Calculated properties

Al3Ni2Co2 (#166); PBEsol (remark: doubtful; another spin order may be lower); net magnetisation 3.14 μB per formula unit
CrInPbF6 (#163); r2SCAN+U; net magnetisation 3.00 μB per formula unit
SnCo2Y (#225); r2SCAN+rVV10 (remark: other calculations of this phase find no net moment); net magnetisation 1.25 μB per formula unit
VS3 (#11); r2SCAN+rVV10; net magnetisation 0.00 μB per formula unit